{"compound": "KCmTe2", "space_group": "#166", "method": "r²SCAN+rVV10", "net moment [μB per formula unit]": 0.00}
{"compound": "Cm3NbO7", "space_group": "#63", "method": "DFT (r2SCAN)", "net moment [μB per formula unit]": 0.00}
{"compound": "NiPtCm2O6", "space_group": "#14", "method": "r²SCAN+U", "net moment [μB per formula unit]": 2, "magnetisation [T]": 0.19}